Within r2SCAN+rVV10, C9H11NO3S (P2_1/m, #11) is found to have a band-gap shift per unit pressure of -26.2 meV/GPa, a calculated volumetric deformation potential of the energy gap of 0.31 eV, a calculated slope of the minimum direct gap vs. ln(V/V0) of 0.23 eV and a bulk modulus of 11.9 GPa.